Calculated properties

Formula, Space group, Functional, Remark, Result
BaAuZn2Si, #107, GGA-PBEsol, -, cell volume V (10 atoms) 207.0 Å³; volume per atom 20.70 Å³
C6H2F4O2, #14, r2SCAN+D3(BJ), -, cell volume V (Z = 2) 290.9 Å³; volume per atom 10.39 Å³
C12H10Cl2HgN2O4, #2, rVV10, -, cell volume V (Z = 1) 344.1 Å³
Ni2AuSn2, P3m1, DFT-LDA, -, cell volume V 81.29 Å³; number of atoms in the cell 5
ZrVW2, #123, LAK, -, cell volume V (Z = 1) 68.95 Å³
AlB2-type TaB2, P6/mmm, r2SCAN0, -, cell volume V (Z = 1) 27.00 Å³; volume per atom 9.000 Å³
NaBiTi2O6 (bismuth sodium titanate), #146, r²SCAN, -, cell volume V (hexagonal axes) 352.5 Å³; number of atoms in the cell 30
SrFeZnP, P4/nmm, r2SCAN+rVV10, -, cell volume V 163.4 Å³; number of atoms in the cell 8
AgAu2N, #123, GGA-PBEsol, -, cell volume V (Z = 1) 76.22 Å³
Fe3GaZn2, #191, HSE12, not the ground state, cell volume V (6 atoms) 99.62 Å³
wolframite-type magnesium molybdate, #13, r²SCAN, -, cell volume V (12 atoms) 130.6 Å³
Ti7Cd3C4, #166, r²SCAN, -, "cell volume V (hexagonal axes, 42 atoms) 597.7 Å³"
K2Pb2S3, #12, GGA-PBEsol, -, cell volume V 450.7 Å³; number of atoms in the cell 14; volume per atom 32.19 Å³
Al7HfTa16O48, #69, r²SCAN, -, cell volume V (288 atoms) 3133 Å³
Mn12Tl3Al14, #123, r²SCAN, -, cell volume V 465.5 Å³; number of formula units Z 1; volume per atom 16.05 Å³
Sc2HfN3, #164, r2SCAN+SOC, -, cell volume V (Z = 1) 68.55 Å³; volume per atom 11.43 Å³
CsKNa2Te2, P21/m, r²SCAN, -, cell volume V 455.6 Å³; number of formula units Z 2; volume per atom 37.97 Å³
La3MgZn8, #160, r²SCAN, -, "cell volume V (hexagonal axes, Z = 3) 722.2 Å³"
Mo2S2SeTe, #156, optB88-vdW, -, cell volume V 127.5 Å³; number of atoms in the cell 6
TaRuCo2, #139, PET-OMat-S (machine-learned potential), -, cell volume V (8 atoms) 104.2 Å³; volume per atom 13.02 Å³
fcc nickel, -, GGA-PBE, -, cell volume V (4 atoms) 43.56 Å³
Pd3Pb, Pm-3m, r²SCAN, -, cell volume V 67.48 Å³; number of atoms in the cell 4; volume per atom 16.87 Å³
NaNbS3, #38, GGA-PBEsol, -, cell volume V (10 atoms) 220.4 Å³; volume per atom 22.04 Å³
WV2N, #12, PET-OMat-S (machine-learned potential), -, cell volume V (8 atoms) 95.58 Å³